Computed values

[r²SCAN] monoclinic Nb₂RhIrGe₂ [Pm, No. 6]: energy above hull = 3 meV/atom, cohesive energy = 6.23 eV/atom, density = 9.81 g/cm³, formation energy with spin-orbit coupling = -0.694 eV/atom
[r²SCAN] rhombohedral NaMn(CN)₃ [R3̄, No. 148]: energy above hull = 196 meV/atom, cohesive energy = 5.33 eV/atom, density = 2.23 g/cm³
[r2SCAN+rVV10] triclinic C₉H₁₁N₃S₂ [P1̄, No. 2]: energy above hull = 233 meV/atom, cohesive energy = 4.62 eV/atom, density = 1.49 g/cm³
[r²SCAN] cubic perovskite PrAlO₃ (remark: 4f levels left out): energy above hull = 12 meV/atom, density = 6.72 g/cm³
[r2SCAN+rVV10] rhombohedral Na₂TlSbBr₆ [R3, No. 146]: energy above hull = 38 meV/atom, cohesive energy = 2.78 eV/atom, density = 4.36 g/cm³, formation energy with spin-orbit coupling = -1.126 eV/atom
[r2SCAN+rVV10] FrAs2Se4 [P-1]: energy above hull = 11 meV/atom, density = 5.48 g/cm³, formation energy with spin-orbit coupling = -0.458 eV/atom
[r²SCAN] monoclinic Am(BF₄)₂ [C2/m, No. 12]: energy above hull = 0.0 meV/atom, cohesive energy = 5.30 eV/atom, density = 5.33 g/cm³, formation energy with spin-orbit coupling = -3.301 eV/atom
[r2SCAN+rVV10] monoclinic KAuZrTe₃ [P2₁/m, No. 11]: energy above hull = 0.0 meV/atom, cohesive energy = 3.96 eV/atom, density = 6.53 g/cm³, formation energy with spin-orbit coupling = -0.912 eV/atom
[r2SCAN+U+rVV10] Fe2GeI8 [C2/m]: energy above hull = 129 meV/atom, density = 4.65 g/cm³, formation energy with spin-orbit coupling = -0.233 eV/atom
[r2SCAN+U] tetragonal CrZrVO₆ [P4₂nm, No. 102]: energy above hull = 104 meV/atom, density = 4.97 g/cm³
[r2SCAN+U] monoclinic CaCo₃(P₂O₇)₂ [P2₁/c, No. 14]: energy above hull = 0.0 meV/atom, density = 3.78 g/cm³
[r2SCAN+rVV10] triclinic C₁₉H₁₂N₂O₂S [P1̄, No. 2]: energy above hull = 321 meV/atom, cohesive energy = 5.33 eV/atom, density = 1.54 g/cm³